DFT results

sodium copper cadmium sulfide (NaCuCdS₂) in No. 156 by r²SCAN+rVV10 -> unit-cell volume (Z = 1) 98.30 Å³
yttrium indium nitride (YInN₂) in No. 156 by PBEsol -> unit-cell volume 66.08 Å³, number of formula units Z 1
CaF2-type nickel disilicide by PBE -> unit-cell volume 161.5 Å³, number of atoms in the cell 12, volume per atom 13.46 Å³
RhAl (rhodium aluminide) in No. 166 by LAK -> unit-cell volume (hexagonal axes) 81.51 Å³, number of formula units Z 3
Cu3Au-type Ni₃Pt by LDA -> unit-cell volume (Z = 1) 45.17 Å³, volume per atom 11.29 Å³
Sc₂CO in No. 166 by r2SCAN -> unit-cell volume (hexagonal axes, 24 atoms) 324.8 Å³, volume per atom 13.53 Å³
cadmium mercury sulfide (Cd₂HgS₃) in No. 156 by r2SCAN -> unit-cell volume 154.1 Å³, number of atoms in the cell 6
intermetallic Nb₆MoW₅ in No. 44 by PET-MAD-S 1.6 (machine-learned potential) -> unit-cell volume (Z = 2) 405.8 Å³